Computed values

When ytterbium (Yb) (space group Im-3m) is calculated with r2SCAN, the bulk modulus is 22 GPa. Measurements on Yb (phase not stated) find a bulk modulus of 13.3 GPa (measurement temperature between 1 and 300 K).
When TiF3 (space group C2/c) is calculated with r2SCAN+U, the bulk modulus is 17 GPa.